formula, space group, functional, result
B2 ruthenium aluminide, Pm3̄m, rVV10, volume of the unit cell (Z = 1) 27.56 Å³
rhombohedral In₃Ga₂As₂Sb₃, R3m, GAM, volume of the unit cell (hexagonal axes) 982.2 Å³; number of formula units Z 3; volume per atom 32.74 Å³
Sn2Bi2Te2S3, Cm, SevenNet-l3i5 (machine-learned potential), volume of the unit cell (18 atoms) 561.5 Å³
rhombohedral SnSi₉, R3m, GFN1-xTB (tight binding), "volume of the unit cell (hexagonal axes, 30 atoms) 684.6 Å³; volume per atom 22.82 Å³"
In3BP4, Imm2, PET-MAD-S 1.6 (machine-learned potential), volume of the unit cell 365.0 Å³; number of atoms in the cell 16
orthorhombic Au₇AgCuSn₃, Imm2, MACE-MPA-0 (machine-learned potential), volume of the unit cell 458.2 Å³; number of formula units Z 2; volume per atom 19.09 Å³
tetragonal TlAgTe₂, I4̄m2, HSE06, volume of the unit cell 235.7 Å³; number of formula units Z 2; volume per atom 29.46 Å³
orthorhombic Fe₃CoNi, Cmcm, r²SCAN, volume of the unit cell (20 atoms) 227.9 Å³; volume per atom 11.40 Å³
hexagonal Nb₄WCN₄, P6̄m2, rev-vdW-DF2, volume of the unit cell (Z = 1) 109.5 Å³
cubic Ir(HF₂)₃, Im3̄, r2SCAN+rVV10, volume of the unit cell 1075 Å³; number of formula units Z 8
rhombohedral Sc₄Au₂ZnAl, R3̄m, r²SCAN, volume of the unit cell (hexagonal axes) 461.4 Å³; number of formula units Z 3
Ba2BiInS5, Cmc21, LDA, volume of the unit cell 922.3 Å³; number of formula units Z 4
triclinic Cd₃As₂O₈, P1̄, PBEsol, volume of the unit cell (Z = 1) 186.4 Å³
Cs2SrPt2, Ibam, PBE, volume of the unit cell (20 atoms) 852.8 Å³
monoclinic GaInN₂, Cm, PET-MAD-S 1.6 (machine-learned potential), volume of the unit cell 213.4 Å³; number of formula units Z 4
monoclinic PdFe₅Pt, Cm, EAM (force field), volume of the unit cell (Z = 2) 167.0 Å³; volume per atom 11.93 Å³
orthorhombic Na₂Au, Pnma, r²SCAN, volume of the unit cell (12 atoms) 316.8 Å³; volume per atom 26.40 Å³
Ag2BaTiSe4, I222, PBE, volume of the unit cell 444.8 Å³; number of formula units Z 2
monoclinic CaAlGeO₄F, C2/c, PBE0, volume of the unit cell (32 atoms) 366.7 Å³; volume per atom 11.46 Å³
rocksalt barium telluride, -, PET-OMAD-S (machine-learned potential), volume of the unit cell 334.9 Å³; number of formula units Z 4
PtCuS2, Pmna, MS-PBEl, volume of the unit cell (8 atoms) 147.2 Å³
orthorhombic BeCd₂O₃, Imm2, mBEEF, volume of the unit cell (12 atoms) 151.6 Å³
monoclinic Ni₄GeSi₃, Pm, LDA, volume of the unit cell 94.60 Å³; number of formula units Z 1
LaCuSn, F-43m, LDA, volume of the unit cell 284.7 Å³; number of atoms in the cell 12
orthorhombic SrPbZrTiO₆, Pmm2, PBEsol, volume of the unit cell (10 atoms) 133.1 Å³
monoclinic Ba(N₃)₂ (barium azide), P2₁/m, r2SCANh, volume of the unit cell 226.7 Å³; number of formula units Z 2
cubic rubidium selenide, -, PET-OMat-S (machine-learned potential), volume of the unit cell (Z = 4) 536.6 Å³
orthorhombic BiMoN₃, Cmcm, WC, volume of the unit cell (20 atoms) 287.0 Å³
AcCuOS, P4/nmm, HSE06, volume of the unit cell 145.5 Å³; number of atoms in the cell 8
tetragonal AgAuIn₄, I422, LDA, volume of the unit cell (12 atoms) 251.9 Å³; volume per atom 21.00 Å³
monoclinic Pb₆Se₅, C2/m, r2SCAN+rVV10, volume of the unit cell 657.1 Å³; number of atoms in the cell 22
monoclinic K₃SiCl₆, C2/m, r2SCAN+rVV10, volume of the unit cell (40 atoms) 1250 Å³; volume per atom 31.24 Å³